Simulation summary

When AgGeNbO₅ [C2/c] is calculated with hybrid DFT (HSE06), the electronic contribution to the dielectric constant is 4.31, the index of refraction is 2.08, the birefringence Δn is 0.122, the sub-gap reflectivity R is 0.122 and the α_e is 13.2 Å³ per formula unit.
We ran hybrid DFT (HSE06) on Ba3W2O9 [R-3c] and found that its electronic contribution to the dielectric constant is 3.76, its index of refraction is 1.94, its birefringence Δn is 0.033, its sub-gap reflectivity R is 0.102 and its α_e is 23.8 Å³ per formula unit.
When CoRuF6 [R-3] is calculated with hybrid DFT (HSE06), the electronic contribution to the dielectric constant is 2.86, the index of refraction is 1.69, the birefringence Δn is 0.035, the sub-gap reflectivity R is 0.066 and the α_e is 9.09 Å³ per formula unit.
We ran hybrid DFT (HSE06) on TaCr₃Ag₂S₈ [R-3m] and found that its electronic contribution to the dielectric constant is 9.72, its index of refraction is 3.12, its birefringence Δn is 0.123, its sub-gap reflectivity R is 0.265 and its α_e is 48.0 Å³ per formula unit.
When Bi2W2O9 [Pbcn] is calculated with DFT (r2SCAN), the electronic contribution to the dielectric constant is 5.58, the phonon contribution to the static permittivity is 34.9, the index of refraction is 2.36, the birefringence Δn is 0.117, the sub-gap reflectivity R is 0.164 and the α_e is 25.5 Å³ per formula unit.
We ran DFT (r2SCAN) on Na4Al3Si3O12Cl [P-43n] and found that its electronic contribution to the dielectric constant is 2.21, its phonon contribution to the static permittivity is 2.59, its index of refraction is 1.49, its birefringence Δn is 0.000, its sub-gap reflectivity R is 0.038 and its α_e is 23.9 Å³ per formula unit. Experimentally, it has a refractive index of 1.48 (sodalite, at 589 nm, mean index).
When Bi₆CoO₁₆S₂ [C2] is calculated with hybrid DFT (HSE06), the electronic contribution to the dielectric constant is 4.15, the index of refraction is 2.04, the birefringence Δn is 0.157, the sub-gap reflectivity R is 0.117 and the α_e is 44.3 Å³ per formula unit.
When CuBS2 [I-42d] is calculated with DFT (r2SCAN), the electronic contribution to the dielectric constant is 7.79, the phonon contribution to the static permittivity is 1.28, the index of refraction is 2.79, the birefringence Δn is 0.048, the sub-gap reflectivity R is 0.223 and the α_e is 9.31 Å³ per formula unit.
When bromine nitrate [P2₁2₁2₁] is calculated with hybrid DFT (HSE06), the electronic contribution to the dielectric constant is 3.27, the index of refraction is 1.81, the birefringence Δn is 0.753, the sub-gap reflectivity R is 0.083 and the α_e is 7.84 Å³ per formula unit.
When Zn₂HgMgSe₄ [I-42m] is calculated with r2SCAN and r2SCAN+rVV10, the electronic contribution to the dielectric constant is 6.50, the phonon contribution to the static permittivity is 4.23, the index of refraction is 2.55, the birefringence Δn is 0.012, the sub-gap reflectivity R is 0.190 and the α_e is 30.6 Å³ per formula unit.
When double perovskite HoSr₂SbO₆ is calculated with DFT (r2SCAN), the electronic contribution to the dielectric constant is 3.71, the phonon contribution to the static permittivity is 13.0, the index of refraction is 1.93, the birefringence Δn is 0.009, the sub-gap reflectivity R is 0.100 and the α_e is 15.8 Å³ per formula unit.
We ran r2SCAN+U and HSE06 on MoAlO₃ [P2₁/m] and found that its electronic contribution to the dielectric constant is 3.95, its phonon contribution to the static permittivity is 4.30, its index of refraction is 1.99, its birefringence Δn is 0.281, its sub-gap reflectivity R is 0.109 and its α_e is 7.06 Å³ per formula unit.
We ran DFT (r2SCAN) on monocalcium phosphate [P-1] (remark: has imaginary modes) and found that its electronic contribution to the dielectric constant is 2.52, its index of refraction is 1.59, its birefringence Δn is 0.064, its sub-gap reflectivity R is 0.052, its α_e is 12.0 Å³ per formula unit and its highest polar LO phonon frequency is 3506 cm^-1. Experimentally, it has a refractive index of 1.602 (triclinic, single crystal, at 610 nm, greatest principal value).
We ran r2SCAN and r2SCAN+rVV10 on Sr2ZnBiSb [Cmc21] and found that its electronic contribution to the dielectric constant is 11.3, its phonon contribution to the static permittivity is 6.25, its index of refraction is 3.36, its birefringence Δn is 0.071, its sub-gap reflectivity R is 0.294 and its α_e is 30.2 Å³ per formula unit.
We ran DFT (r2SCAN) on lanthanum lutetium oxide [R-3] and found that its electronic contribution to the dielectric constant is 4.14, its phonon contribution to the static permittivity is 14.5, its index of refraction is 2.03, its birefringence Δn is 0.044, its sub-gap reflectivity R is 0.116 and its α_e is 9.46 Å³ per formula unit.
When beta-germanium disulfide [P2₁/c] is calculated with r2SCAN and r2SCAN+rVV10, the electronic contribution to the dielectric constant is 4.61, the phonon contribution to the static permittivity is 1.85, the index of refraction is 2.15, the birefringence Δn is 0.319, the sub-gap reflectivity R is 0.133 and the α_e is 10.1 Å³ per formula unit. Measurements on GeS2 (amorphous) find a refractive index of 2.1635 (at 532 nm).